Formula & Symmetry & System & Theory & Result \\
\hline
anatase (TiO$_2$) & - & at 3 GPa & Buckingham (force field) & lowest zone-center optical phonon frequency (negative if imaginary) 227.3 cm⁻¹ \\
SnLu$_4$CN$_2$ & P3m1, no. 156 & - & PBE & computed E$_{gap}$ 0.0 eV \\
YBaRbF$_6$ & P$\bar{6}$, no. 174 & - & HSE06 & ΔH$_f$ -3.9 eV per atom \\
K2NiF4-type Cs2CdCl4 & I4/mmm & - & r2SCAN+rVV10 & maximum phonon frequency ω$_{max}$ at the Gamma point (no NAC) 249 cm⁻¹; Raman shift of the strongest line from 120 to 400 cm⁻¹ 201 cm⁻¹; Raman scattering efficiency of the strongest peak in the 120–400 cm⁻¹ range 81.4 10⁻⁹ per cm and steradian; Raman efficiency summed over all non-longitudinal modes between 120 and 400 cm⁻¹ 81.4 10⁻⁹ per cm and steradian; area of the dominant Raman band in the 120–400 cm⁻¹ window normalised to the whole-spectrum area 79 % \\
CrNbAs & Pnma, no. 62 & - & PBE & bulk modulus K 182 GPa \\
HfTaS2Te2 & P2/m, No. 10 & 2D slab, thickness of 2 layers & r2SCAN+D3(BJ) & energy of cleavage 0.4 J/m^2 \\
TiLaKO$_4$ & P2$_1$/m, no. 11 & - & r²SCAN & D$_{calc}$ 3.35 g cm⁻³; energy relative to competing phases 132 meV/atom; cohesive energy E$_c$ 6.11 eV per atom \\
GaAl$_3$P$_4$ & P$\bar{4}$3m, no. 215 & - & HSE06 & computed E$_{gap}$ 2.3 eV \\
Al$_2$LiB$_6$ & R$\bar{3}$m, no. 166 & - & PBE & mean atomic volume 8 A^3/atom \\
PtBe & P4/mmm & - & PBE & D$_{calc}$ 14.66 g cm⁻³; energy relative to competing phases -173 meV/atom; cohesive energy E$_c$ 5.37 eV per atom; N(E$_F$) 0.22 per eV per atom \\
Al$_2$IrTi & I$\bar{4}$m2, no. 119 & - & PBEsol & lowest zone-center optical phonon frequency (negative if imaginary) 135.5 cm⁻¹; phonon resistivity ρ$_{ph}$ perpendicular to c at T = 300 K 78.21 uOhm cm; e-ph resistivity at 300 K (I ∥ c) 23.07 uOhm cm; electron-phonon coupling strength λ 0.709; electron MFP at 300 K 3.304 nm \\
Ta$_2$H & R3, no. 146 & - & r²SCAN & mean atomic volume 13 A^3/atom \\
AgMo$_3$ & Pm$\bar{3}$n, no. 223 & - & r²SCAN & mean atomic volume 16 A^3/atom \\
AlRu$_2$Nb & P4/mmm, no. 123 & - & PET-OMAD-S (machine-learned potential) & bulk modulus K 222 GPa \\
HfTeS & P3m1 & - & r²SCAN & ΔH$_f$ -1.4 eV per atom \\
CrCuSe$_2$ & R3m, no. 160 & - & r2SCAN+rVV10 & highest magnetic moment on any atom 2.93 Bohr magnetons; spontaneous magnetization 0.00 T; energy by which FM order is favored over the best competing order -3 meV per magnetic atom \\